First-principles data

| formula | space group | method | remark | result |
|---|---|---|---|---|
| K3CeSc2S6 | No. 12 | DFT (r2SCAN) | - | cell volume V (24 atoms) 596.2 Å³ |
| C12H17NOZn | No. 2 | r2SCAN+rVV10 | - | cell volume V (64 atoms) 557.4 Å³ |
| Pb5SSe4 | No. 87 | DFT (r2SCAN) | - | cell volume V 578.5 Å³; number of formula units Z 2 |
| TbMoSi | No. 129 | DFT (r2SCAN) | - | cell volume V 117.1 Å³; number of atoms in the cell 6 |
| Pb7O4(BO3)Br3 | No. 15 | DFT (PBE) | it relaxed far from the starting structure | cell volume V 3344 Å³; number of formula units Z 8 |
| NaLiSrBr4 | Cm | DFT (PBEsol) | - | cell volume V (14 atoms) 428.1 Å³ |
| BaSeS | Cc | MACE-MPA-0 (machine-learned potential) | - | cell volume V (Z = 4) 392.2 Å³ |
| LuBi3O6 | No. 21 | r2SCAN+U | - | cell volume V (40 atoms) 667.6 Å³; volume per atom 16.69 Å³ |
| half-Heusler TiNiGe | F-43m | DFT (PBEsol) | - | cell volume V (Z = 4) 174.8 Å³ |
| Li2SrAs2 | No. 139 | DFT (PBE) | - | cell volume V (Z = 2) 207.4 Å³ |
| ordered AlP0.5As0.5 | No. 160 | r2SCAN+D3(BJ) | - | cell volume V (hexagonal axes) 257.4 Å³; number of atoms in the cell 12 |
| AgAlSiSe4 | No. 82 | DFT (r2SCAN) | - | cell volume V (Z = 2) 346.6 Å³; volume per atom 24.76 Å³ |
| BeCd5Te6 | No. 156 | DFT (r2SCAN) | - | cell volume V (12 atoms) 398.3 Å³ |
| CsTiCl3 | No. 44 | r2SCAN+rVV10 | - | cell volume V 1084 Å³; number of formula units Z 8 |
| GeTiO4 | No. 150 | PBEsol+U | - | cell volume V 233.8 Å³; number of formula units Z 2 |
| CaMoO3 | No. 62 | hybrid DFT (HSE06) | - | cell volume V (20 atoms) 236.4 Å³ |